According to PET-MAD-S 1.6 (machine-learned potential), HfCu3Se3S (space group R3m, rhombohedral) has a shear sound speed (polycrystalline) of 1.715 km s⁻¹ and a Debye temperature derived from elastic moduli of 201.2 K.
According to HSE, CrB-type YGe has a shear sound speed (polycrystalline) of 3.203 km s⁻¹ and a Debye temperature derived from elastic moduli of 372.5 K.